Simulation summary

Crystal  Symmetry  Case  Theory  Remark  Result
alpha-Bi2Mo3O12  -  Bi-site vacancy, at (0.09, 0.13, 0.42) on a 4e lattice site  r2SCAN with HSE06 band edges  further charges may be stable  (+3/+2) CTL above the VBM 0.16 eV; (+3/+2) CTL below the CBM 3.53 eV; (+2/+1) CTL above the VBM 0.74 eV; (+2/+1) CTL below the CBM 2.94 eV; (+1/-3) CTL above the VBM 1.12 eV; (+1/-3) CTL below the CBM 2.56 eV
F10 Na1 Y3  Fm-3m, cubic  -  r2SCAN  -  electric field gradient Vzz at Na 0.00 ×10²¹ V/m²; electric field gradient Vzz at Y 5.17 ×10²¹ V/m²; EFG asymmetry (Y) 0.00
Fm-3m AcH2(111) on Fm-3m MgO(100)  -  -  r2SCAN+rVV10  this method failed a lab check: work of separation  separation work 0.555 J m-2
Ba2 La2 Ni1 O12 W2  R-3m, rhombohedral  -  HSE06  -  theoretical band gap Eg 4.09 eV
BaPdO3  R-3m  -  r2SCAN shifted to the HSE06 gap  -  theoretical absorption threshold measured from the band-gap energy 0.29 eV; direct absorption onset at α = 10 μm⁻¹ 2.54 eV; absorption coefficient at 589 nm from direct transitions 0.00 per μm; limiting efficiency of a 0.5-micrometre-thick solar cell based on the direct absorption spectrum 14.5 %
La1 Ni4 Si1  Cmmm, orthorhombic  -  r2SCAN  -  TCR at room temperature 0.37 % per K; electrical resistivity at 77 K 3.8 μΩ·cm; 8 nm wire resistivity at room temperature along the best of three axes 31 μΩ·cm; current-weighted MFP at room temperature 5.3 nm; τ_Drude (300 K) 12 fs; electronic thermal conductivity from the Wiedemann–Franz law at room temperature 28 W/mK
(210) Cl1 O4 Sb3 surface  P2/c, monoclinic  top layer SbOCl, then Sb  r2SCAN  -  occupied surface-state energy relative to the VBM 0.23 eV; mean tensile surface stress (τ11 + τ22)/2 -0.2 N/m
Ag2 F6 Zr1  C2/c, monoclinic  -  r2SCAN  -  electric field gradient Vzz at Ag 5.62 ×10²¹ V/m²; EFG asymmetry (Ag) 0.38; electric field gradient Vzz at Zr 9.37 ×10²¹ V/m²; EFG asymmetry (Zr) 0.77; Zr quadrupolar coupling constant CQ (absolute value) 39.9 MHz; highest zero-field quadrupole resonance frequency of the Zr nuclei 11.0 MHz